First-principles data

At the HSE06 level, CuZn2GaTe4 (I-42m) shows a computed minimum direct energy gap of 1.690 eV.
According to PBEsol, monoclinic Y4AsP2Se (P2/m, monoclinic) has a heat of formation of -1.78 eV per atom.
At the r2SCAN level, tetragonal MnZr2Ge2 (P4/mbm, tetragonal) shows a CIE L* of 74, an a* of 1, a CIELAB yellow-blue coordinate b* of 3 and a colour coordinate C* (CIELAB) of 3.
According to r2SCAN+rVV10, monoclinic Y2LiNaTe4 (P2/m, monoclinic) has an E above hull of 7 meV per atom, an atomization energy per atom of 4.23 eV per atom, a volumetric mass density of 5.00 g/cm3 and a formation energy E_f calculated with spin–orbit coupling (SOC) of -1.539 eV per atom.
According to r2SCAN, Mg4In (I4/m) has a partial DOS of In 5s states at EF per eV and In atom of 0.067 and a partial DOS of In 5p states at EF per eV and In atom of 0.50.
At the r2SCAN+rVV10 shifted to the HSE06 gap level, orthorhombic VTl2KO4 (Pmn2_1, orthorhombic) shows a na(589 nm) of 2.20, a refractive index along the b axis at 589 nm of 2.19 and a refractive index along the c axis at 589 nm of 2.25.
At the PBEsol level, a neutral palladium antisite on the lanthanum site (Pd_La) in tetragonal Al4PdIr3La2 (P-4m2, tetragonal) (40-atom cell) shows a D(E) averaged from about 0.4 eV below to about 0.4 eV above EF of 0.551 states/eV per atom.
According to r2SCAN, La2IrGa2 (C2/m) has a R at λ = 450 nm of 52 %, a R at λ = 550 nm of 51 %, a R at λ = 633 nm of 51 % and a R at λ = 650 nm of 51 %.
According to r2SCAN, hexagonal Ta2ZrB6 (P6/mmm, hexagonal) has a shear modulus G of 221 GPa, a Young's modulus of elasticity of 529 GPa, a Poisson's ratio of 0.20, a volumetric mass density of 10.1 g/cm3, a B of 289 GPa and a universal elastic anisotropy (AU) of 0.24.
At the PBEsol level, orthorhombic AlLa3Ge (Pmc2_1, orthorhombic) shows an average volume per atom of 28.5 A^3/atom.
At the r2SCAN level, Mg2Pd5GaSi2 (P4/mbm) shows a heat of formation of -0.61 eV per atom.
At the r2SCAN level, Rb5SiO4(OH) (C2/m) shows a me* (22° from [100]) of 0.45 m_e, a conduction-band effective mass along b of 0.47 m_e and an effective electron mass at 3° to the [101] direction of 0.52 m_e.
At the r2SCAN level, Fe3CoP2 (Pmc21) shows a 3d orbital population per Fe atom (occupied states) of 6.9, an occupied Fe 3d band center relative to the Fermi level of -2.45 eV, a 3d orbital population per Co atom (occupied states) of 7.8, an occupied Co 3d band center relative to the Fermi level of -2.16 eV, a 3p orbital population per P atom (occupied states) of 3.7 and an occupied P 3p band center relative to the Fermi level of -5.62 eV.
At the r2SCAN level, the (11-2) surface of KBe2B3O7 (C2/c) (ending in KBeO over Be) shows an energy of occupied surface states above the valence band maximum of 1.63 eV, an unoccupied surface-state depth (Ec − Ess) of 0.29 eV and an isotropic surface stress f (tensile positive) of -0.2 N/m.
According to r2SCAN+rVV10, Sb-121 Mossbauer data on orthorhombic BiEu2CaNa3Sb2 (Amm2, orthorhombic) has a Sb Mössbauer isomer shift with respect to InSb of 1.49 mm/s, an electric quadrupole interaction parameter eQV_zz for antimony of 0.92 mm/s, a Sb-site Vzz of -2.10 ×10²¹ V/m² and a η of the EFG at Sb of 0.14.
At the HSE06 level, Ti2GeO6 (Fddd) shows a net magnetization of 0.00 μB per atom.
At the HSE06 level, monoclinic Co2La3CaO8 (Cm, monoclinic) shows a computed bandgap energy of 1.52 eV.
At the r2SCAN level, Ag2CdSiTeS3 (Cm) (remark: signs depend on the cell's orientation) shows a d31 (SHG) of 24.2 pm/V, a d13 (SHG) of 14.7 pm/V, a d11 (SHG) of 9.21 pm/V, a d33 (SHG) of 9.01 pm/V, a d12 (SHG) of 3.62 pm/V and a d32 (SHG) of 3.07 pm/V.
According to r2SCAN+DMFT at 600 K with no U on the anions, paramagnetic, from the conductivity under 0.5 eV, ScVO3 (Pnma) (remark: as a metal, which may be false) has a DMFT plasma frequency from the optical conductivity below 0.5 eV of 0.63 eV.
According to r2SCAN+rVV10, monoclinic CuKP2Se5 (P2_1/c, monoclinic) has a closest P–Se contact distance of 2.14 Å, a closest Cu–Se contact distance of 2.37 Å and a closest K–Se contact distance of 3.38 Å.
At the r2SCAN level, V2GaSn2 (Cmce) shows a DOS(EF) (with SOC) of 0.30 per eV per atom.
According to r2SCAN+rVV10, 71TiO2-29Bi2O3 glass (mol%) (remark: a learned potential made the glass) has a specific mass of 6.43 g/cm3.
At the r2SCAN level, orthorhombic ScCaF5 (Immm, orthorhombic) shows an electron–LO-phonon coupling constant αe of 22.7, a hole Fröhlich coupling constant of 19.5 and a ⟨ħω_LO⟩ of 39 meV.
According to HSE06, orthorhombic CsPbI3 (caesium lead triiodide) (Cmcm, orthorhombic) has a computed minimum direct energy gap of 3.141 eV and a median optical transition energy of 5.477 eV.
According to r2SCAN+rVV10 with HSE06 band edges, hexagonal PbI2 (0001) [4H polytype]/trigonal La2O2S (0001) has a VBO (PbI2 relative to La2O2S) of -0.854 eV and a CBO (PbI2 relative to La2O2S) of -2.74 eV.
At the PBEsol + SOC level, cubic ordered W0.25Mo0.75 (Fm-3m, cubic) shows an energy below which phonons contribute half of the electrical resistivity at 77 K of 22 meV.
According to PBEsol, trigonal ZnHgMg2S4 (P3m1, trigonal) (at 4 GPa) has a lowest optical-branch frequency at the BZ center (negative for an imaginary mode) of 21.49 cm-1.
According to r2SCAN, 60.4Al2O3-19.8La2O3-19.8HfO2 glass (mol%) (remark: a learned potential made the glass) has an εs of 13.594.
At the r2SCAN with HSE06 band edges level, a germanium-for-arsenic substitution (Ge_As) in rhombohedral LiAsF6 (lithium hexafluoroarsenate(V)) (R-3, rhombohedral) (remark: further charges may be stable) shows a ZPL (e⁻ capture at q = 0) of 4.43 eV, a dFC (electron capture, initial charge state 0) of 2.28 eV, an average vibrational quantum for electron capture by a centre of charge 0 of 42 meV, a lower-bound Huang-Rhys factor for capture of an electron by the defect with charge 0 of 54.3, a classical electron capture barrier for charge state 0 of 0.51 eV and a peak emission energy Eem for electron capture at charge 0 (if radiative) of 2.15 eV.
According to r2SCAN, orthorhombic Pt3Ru3Ta2 (Pmmm, orthorhombic) has a computed band gap with SOC of 0.00 eV.
At the r2SCAN level, Ru2Sb3P (Pm) (at 600 K) shows a lattice thermal conductivity of 7.1 W/mK, an isotopically pure κph of 7.2 W/mK, a lattice thermal conductivity including grain-boundary scattering (100 nm grains) of 5.0 W/mK, a lattice thermal diffusivity (D_lat) of 3.5 mm²/s, a ρc_v of 2.05 MJ/(m³ K) and a heat-capacity-weighted anharmonic linewidth (% of frequency) of 1.3.
At the r2SCAN+rVV10 with HSE06 band edges level, a fluorine-for-tellurium substitution (F_Te) in monoclinic ordered MgTe0.5Se0.5 (Cm, monoclinic) (site 2a at 0.43 0 0.8) shows a ZPL for capture of a valence-band hole (initial charge state 0) of 2.29 eV, a lattice relaxation energy for hole capture by the 0 charge state of 1.17 eV, an average vibrational quantum for hole capture by a center of charge 0 of 22 meV, a lower bound on the electron–phonon coupling strength (Huang–Rhys S) for hole capture at defect charge 0 of 53.9, a classical barrier ΔEb for non-radiative hole capture in the 0 charge state of 0.26 eV and a PL peak position for radiative hole capture by the 0 charge state of 1.12 eV.